DFT results

According to r²SCAN, Pd3CrS4 [No. 215] has a net moment of 0.0 μB per atom. At the r2SCAN+rVV10 level, KNa5(C2O4)3 [P-1] shows a net moment of 0.0 μB per atom.